Computed values

Task: estimate the rVV10 result for enargite-type copper thiophosphate.
Answer: unit cell volume 286.7 Å³, number of atoms in the cell 16 and volume per atom 17.92 Å³